First-principles data

formula, symmetry, theory, remark, result
ZrSiSe, No. 129, r2SCAN, -, conventional cell volume 112.7 Å³; number of atoms in the cell 6
Co2GeSe, No. 26, r2SCAN+rVV10, -, volume of the conventional unit cell 109.0 Å³; number of atoms in the cell 8
palladium thallium lead sulfide Pd3TlPbS2, No. 166, r2SCAN, -, "unit cell volume (hexagonal axes, Z = 3) 430.1 Å³"
rubidium vanadium nitride RbVN2, No. 122, PBE, -, unit-cell volume (16 atoms) 281.3 Å³
scandium copper phosphide Sc6CuP2, No. 189, HSE06, -, volume of the conventional unit cell 173.6 Å³; number of formula units Z 1
cesium iridium fluoride CsIrF6, No. 166, MACE-MPA-0 (machine-learned potential), -, cell volume V (hexagonal axes) 501.4 Å³; number of atoms in the cell 24
lead zirconium tin oxide Pb2ZrSnO6, No. 123, PBEsol, -, volume of the unit cell (10 atoms) 138.6 Å³
CsRbGa2BrCl5, Imm2, MACE-MPA-0 (machine-learned potential), doubtful: it relaxed to a cell whose proportions differ from the given one's by over 8%, unit cell volume (20 atoms) 668.2 Å³
Ca-Y compound CaY3, No. 187, PBEsol, -, unit cell volume (Z = 1) 131.9 Å³
Zn3PtYSr2K, No. 156, r2SCAN, -, conventional cell volume (Z = 1) 265.6 Å³
Sc3O6B, No. 176, r2SCAN, -, unit cell volume 237.4 Å³; number of atoms in the cell 20
TaTiC2, P4/mmm, PBEsol, -, cell volume V (4 atoms) 41.92 Å³
Al-Ag compound AlAg3, No. 221, MACE-MPA-0 (machine-learned potential), -, cell volume V (4 atoms) 68.76 Å³
hafnium zirconium carbide Hf2ZrC3, No. 164, PBEsol, -, unit cell volume (6 atoms) 74.59 Å³
nickel selenide NiSe, No. 225, PBEsol, -, cell volume (8 atoms) 117.9 Å³
YCl3, C2/m, r2SCAN+D4, -, cell volume (Z = 4) 492.5 Å³